Compound, Symmetry, Case, Theory, Remark, Result
Ca4ZrN4, P-1, -, r²SCAN shifted to the HSE06 gap, -, refractive index at 589 nm (at 32° from a) 2.47; refractive index at 589 nm (at 55° from c) 2.49; refractive index at 589 nm (at 35° from c) 2.52
C15 TaCo2, Fd-3m, "(111) surface, ending in Ta over Co", r2SCAN meta-GGA, -, work function 4.42 eV
Na2S5 (110) [Pnma] grown on Na2O (110) [Fm-3m], -, -, r²SCAN+rVV10 with HSE06 band edges, -, valence offset (film less substrate) 0.237 eV; conduction offset (film less substrate) -0.575 eV
Sc2IrPt3Si4, P-4m2, -, r2SCAN meta-GGA, -, permittivity at 633 nm (ε1) 5.4; permittivity at 633 nm (ε2) 16
Cu0.125Ag0.875GaSe2, I-42d, random alloy, r2SCAN meta-GGA, -, mixing energy 4.7 meV/atom; interaction parameter 0.171 eV per shared site; density 5.60 g/cm³; volume above Vegard's law -0.1 %
CuZn3InS5, P1, "sulfur vacancy defect, at (0.37, 0.2, 0.4), Wyckoff 1a", r²SCAN with HSE06 band edges, further charges may be stable, transition level above valence band (+2/0) 1.00 eV; transition level below conduction band (+2/0) 1.18 eV
NiMnCr2O6, R3, -, r²SCAN+U, -, formation energy -2.01 eV per atom
Pm5Ag3, I4/mcm, -, r2SCAN meta-GGA, -, volume 27.8 Å³ per atom
CsH2F3, P2_12_12_1, -, r²SCAN shifted to the HSE06 gap, -, refractive index at long wavelengths 1.40; electronic permittivity 1.95; refractive index at 589 nm 1.40; birefringence at long wavelengths 0.004; birefringence at 589 nm 0.004; Abbe number 100
BaGaON, Pca2_1, -, r2SCAN meta-GGA, -, distance to the next valence band 0.27 eV
Sc2Pd9Sn, P4/mmm, -, r2SCAN meta-GGA, -, interband ε2 (3 eV) 13; interband ε2 (5 eV) 6.9
TlCaUCl6, P-31c, -, r²SCAN+U, -, energy above hull 42 meV/atom; density 3.80 g/cm³